Simulation summary

spinel Er2CdS4 / HSE06 / electronic contribution to the dielectric constant 5.29 / index of refraction 2.30 / optical birefringence 0.000 / reflectance in the transparent region below the gap 0.155 / electronic polarizability volume 24.4 Å³ per formula unit
C10H12N2O5S in P21 / r2SCAN+rVV10 / E above hull 198 meV/atom / cohesive energy E_c 4.80 eV/atom / crystallographic density D_x 1.59 g/cm³
tetragonal La2RhAgBi4 in #115, neutral bismuth vacancy (V(Bi)) (site 1 of 3), 32-atom simulation cell, with respect to the elemental phases / PBEsol (remark: doubtful: the cell's symmetry or starting geometry may have kept it from a lower structure) / defect formation energy 1.26 eV
InGaNAs in Cm / r2SCAN / E_f -0.16 eV/atom
cubic NiCu7 in #225 / PET-OMat-S (machine-learned potential) / lowest zone-center optical phonon frequency (negative if imaginary) 117.8 1/cm
trigonal CaCdO2 in #152 / HSE06 (remark: doubtful) / reciprocal of the direction-averaged inverse hole effective mass 4.457 m_0
tetragonal Sr2CoRu3Si4 in #115 / r2SCAN / free-carrier plasma energy without interband screening 3.27 eV / smallest principal Drude plasma energy ħω_p 3.08 eV / first (lowest) plasmon energy 14.55 eV / solar absorptance of an opaque sample 52 % / light transmittance τ_v of a 10 nm layer 34 % / width of the hyperbolic region 0.00 eV
monoclinic SrAgF5 in #15 / r2SCAN / effective mass of electrons 1.10 m_0
G-La2Si2O7 in #14 / r2SCAN / α_e 13.3 / averaged LO-phonon energy E_LO 54 meV
hexagonal TaB2(10-11)/hexagonal NbSe2(0001) interface / r2SCAN+rVV10 / W_sep 1.02 J/m² / minimum distance across the interface d_min 2.21 Å / Φ(TaB2) − Φ(NbSe2) -1.26 eV
Au2MnSn in P4/mmm, 119Sn Mössbauer spectrum / r2SCAN / δ_IS (Sn, rel. to CaSnO3 or SnO2) 2.52 mm/s / quadrupole splitting (QS) at the Sn site 1.04 mm/s / principal EFG component V_zz at the Sn site -12.6 ×10²¹ V/m² / EFG asymmetry parameter η at the Sn site 0.00
monoclinic CaAg3O(PO4)3 in #11 / r2SCAN / incompressibility 74 GPa
tetragonal Mg14CrVO16 in #123 / r2SCAN+U / mean Bader atomic volume of magnesium 4.5 Å³ / mean Bader atomic volume of chromium 9.3 Å³ / mean Bader atomic volume of vanadium 9.3 Å³ / mean Bader atomic volume of oxygen 13.8 Å³
buckhornite (Pb2BiAuTe2S3) / r2SCAN+rVV10 / E_f -0.44 eV/atom
orthorhombic MgGe2Se3 in #71 / r2SCAN / effective mass of holes in the b direction 0.071 m_0 / hole effective mass along c 0.38 m_0 / m*_h,a 0.53 m_0
rhombohedral Ti2NbV3N6 in #146 / PET-OMat-S (machine-learned potential) / lowest zone-center optical phonon frequency (negative if imaginary) 164.9 1/cm
monoclinic InVO4 in #12, titanium substituting for indium (Ti(In)) (site 2 of 2), 1 of 4 replaced / r2SCAN+D3(BJ) / ΔE_sub -3.28 eV
hexagonal Ti5Ge3 in #193 / r2SCAN / orbital-resolved DOS at E_F for Ti 3d (eV⁻¹ per Ti atom) 0.81 / orbital-resolved DOS at E_F for Ge 4s (eV⁻¹ per Ge atom) 0.004 / orbital-resolved DOS at E_F for Ge 4p (eV⁻¹ per Ge atom) 0.057
orthorhombic Ca2LaInS4 in #74, ordered Imma structure with 46% unlike-atom pairs / r2SCAN / E_f -1.97 eV/atom
orthorhombic TaCoAl in #63 / r2SCAN / calculated E_g^SOC 0.00 eV
cubic RhNiP in #216 / WC / electronic density of states near the Fermi level (within about 0.2 eV) 0.534 states/eV per atom / Fermi velocity averaged over the Fermi surface 4.480 10⁵ m/s
Ra3Co2H12 in P-3m1 / r2SCAN / hole effective mass m_h* in the (001) plane 31 m_0 / hole effective mass along c 49 m_0
tetragonal TaRhCu2 in #119 / r2SCAN / average interband ε₂ between 800 and 2500 nm 37
tetragonal YPb2 in #141 / LDA / E_f -0.27 eV/atom; vs expt.: YPb2 (phase not stated): formation enthalpy -111.7 kJ/mol (direct isoperibol calorimetry)